Calculated properties

## W3MoS8 [P-6m2]
GFN1-xTB (tight binding) results
remark: doubtful: it relaxed to a cell whose proportions differ from the given one's by over 8%
conventional cell volume: 205.7 Å³
number of atoms in the cell: 12

## AgSc2AsTe2 [#164]
DFT (r2SCAN) results
unit cell volume: 147.2 Å³
number of formula units Z: 1